[DFT-PBEsol] Ti4WNbSi2C8 in Pm, no. 6: unit cell volume = 196.5 Å³, number of formula units Z = 1
[r2SCAN+rVV10] Y3CeRb3Se8 in R-3m, no. 166: volume of the conventional unit cell (hexagonal axes, 45 atoms) = 1446 Å³, volume per atom = 32.14 Å³